crystal  theory  Θ_D [K]  measured
rock salt hafnium nitride  r²SCAN0  520  Debye temperature = 421 K (calorimetric)